[PBE] YAH (YAlO3): volume of the unit cell (10 atoms) = 120.0 Å³
[r2SCAN+D3(BJ)] rhombohedral CdAt2 (space group R-3m): cell volume (hexagonal axes) = 352.2 Å³, number of formula units Z = 3
[MEAM (force field)] monoclinic MnFe3 (space group C2/m): unit-cell volume = 95.44 Å³, number of formula units Z = 2
[PBEsol] ilmenite-type MnNiO3 (space group R-3): unit cell volume (hexagonal axes, Z = 6) = 270.2 Å³